tetragonal ZnRhNb (space group I4mm, tetragonal) by PET-OMat-S (machine-learned potential) => elastic stiffness coefficient c11 148.2 GPa, elastic stiffness coefficient c12 186.8 GPa, elastic stiffness coefficient c13 158.0 GPa, elastic stiffness coefficient c33 201.5 GPa, elastic stiffness coefficient c44 80.50 GPa
cubic cuprous oxide (space group Fm-3m, cubic) by DFT (r2SCAN) (remark: doubtful: the cell is unstable against strain in DFT) => elastic stiffness coefficient c11 170.9 GPa, elastic stiffness coefficient c12 122.5 GPa, elastic stiffness coefficient c44 -23.06 GPa
trigonal LuSc2LaO6 (space group P3m1, trigonal) by DFT-PBEsol (remark: doubtful: the cell is unstable against strain in DFT) => elastic stiffness coefficient c11 221.3 GPa, elastic stiffness coefficient c12 165.3 GPa, elastic stiffness coefficient c13 101.9 GPa, elastic stiffness coefficient c33 164.3 GPa, elastic stiffness coefficient c44 77.39 GPa
monoclinic Mg7Si4O16H2 (space group C2, monoclinic) by DFT (r2SCAN) (remark: in the model cell's axes, which needn't be the real crystal's) => elastic stiffness coefficient c11 272 GPa, elastic stiffness coefficient c12 68.7 GPa, elastic stiffness coefficient c13 90.8 GPa, elastic stiffness coefficient c33 297 GPa, elastic stiffness coefficient c44 94.9 GPa, elastic stiffness coefficient c66 89.8 GPa
PbZn3Se4 (space group P-43m) by MACE-MPA-0 (machine-learned potential) => elastic stiffness coefficient c11 52.92 GPa, elastic stiffness coefficient c12 37.88 GPa, elastic stiffness coefficient c44 -11.47 GPa
hexagonal W5B21 (space group P63/m, hexagonal) by r2SCAN+D3 (remark: in the model cell's axes, which needn't be the real crystal's) => elastic stiffness coefficient c11 653 GPa, elastic stiffness coefficient c12 110 GPa, elastic stiffness coefficient c13 150 GPa, elastic stiffness coefficient c33 569 GPa, elastic stiffness coefficient c44 278 GPa, elastic stiffness coefficient c66 271 GPa
PtNi3Si2 (space group P-6m2) by MACE-MPA-0 (machine-learned potential) => elastic stiffness coefficient c11 190.7 GPa, elastic stiffness coefficient c12 325.0 GPa, elastic stiffness coefficient c13 131.8 GPa, elastic stiffness coefficient c33 279.9 GPa, elastic stiffness coefficient c44 18.63 GPa